Task: estimate the DFT-r2SCAN result for cubic PbNi2O4 (Fd-3m).
Answer: cell volume 653.5 Å³ and number of formula units Z 8

Q: What does DFT-PBEsol give for tetragonal Cd2SO (P-4m2)?
A: The unit cell volume (Z = 1) is 80.53 Å³ and the volume per atom is 20.13 Å³.

Q: What does DFT-PBE give for cubic Al (Im-3m)?
A: The unit cell volume (2 atoms) is 33.84 Å³.

Task: estimate the AM05 result for trigonal Sn2GeSeTe2 (P3m1).
Answer: conventional cell volume 168.2 Å³, number of formula units Z 1 and volume per atom 28.03 Å³

Q: What does GFN1-xTB (tight binding) give for GeSi5C2 (Amm2)?
A: The volume of the unit cell is 263.9 Å³ and the number of formula units Z is 2.

Q: What does DFT-r2SCAN give for La10Ge3Sb3 (P-62m)?
A: The cell volume V (Z = 1) is 512.6 Å³ and the volume per atom is 32.04 Å³.

Q: What does PET-OMAD-S (machine-learned potential) give for rhombohedral La2O3 (R-3c)?
A: The volume of the unit cell (hexagonal axes) is 539.5 Å³, the number of atoms in the cell is 30 and the volume per atom is 17.98 Å³.

Task: estimate the DFT-r2SCAN result for tetragonal Ni4Ca7Si13 (P4/m).
Answer: volume of the conventional unit cell 420.7 Å³, number of formula units Z 1 and volume per atom 17.53 Å³